First-principles data

## NbPt on an amorphous ZrO2 substrate
r²SCAN with HSE06 band edges results
remark: a learned potential made the glass; doubtful
hole barrier: 3.765 eV

## Ga on Cd2SeTe(001)
r²SCAN with HSE06 band edges results
remark: this method failed a lab check: a barrier's change between two contacts on one III–V crystal; this method failed a lab check: a barrier's change between two nitrides or other such compounds on Si or Ge
hole barrier: 1.21 eV

## Tc3Si on an amorphous HfSiO4 substrate
r²SCAN with HSE06 band edges results
remark: a learned potential made the glass; doubtful
hole barrier: 4.54 eV

## amorphous Hf0.9Er0.1O1.95 on GaN
r²SCAN with hybrid band edges results
remark: a learned potential made the glass; 4f levels left out
hole barrier: 1.10 eV

## crystalline Ta3W on an amorphous ZrO2 substrate, with 2 O/nm² at the interface
r²SCAN with HSE06 band edges results
remark: a learned potential made the glass; doubtful
hole barrier: 4.036 eV

## AlLa on amorphous Al2O3
r²SCAN with HSE06 band edges results
remark: a learned potential made the glass; doubtful
hole barrier: 4.88 eV

## Mn on amorphous Al2O3
r²SCAN with HSE06 band edges results
remark: a learned potential made the glass; doubtful
hole barrier: 4.13 eV

## largely disordered IrY on an amorphous Al2O3 substrate, with 2 O/nm² at the interface
r²SCAN with HSE06 band edges results
remark: a learned potential made the glass; doubtful
hole barrier: 4.97 eV

## amorphous Si0.9Mg0.1O1.9 on GaN
r²SCAN with hybrid band edges results
remark: a learned potential made the glass
hole barrier: 1.845 eV

## largely disordered BaRe on an amorphous HfO2 substrate
r²SCAN with HSE06 band edges results
remark: a learned potential made the glass; doubtful
hole barrier: 4.745 eV

## Re3Zr on an amorphous ZrO2 substrate
r²SCAN with HSE06 band edges results
remark: a learned potential made the glass; doubtful
hole barrier: 4.00 eV

## 4H-SiC covered by amorphous AlTaO4
r²SCAN with hybrid band edges results
remark: a learned potential made the glass
hole barrier: 2.711 eV

## largely disordered Tl3Ir on an amorphous ZrO2 substrate, with 2 O/nm² at the interface
r²SCAN with HSE06 band edges results
remark: a learned potential made the glass; doubtful
hole barrier: 3.345 eV

## GaN covered by amorphous Al0.7B0.3O1.5
r²SCAN with hybrid band edges results
remark: a learned potential made the glass
hole barrier: 1.66 eV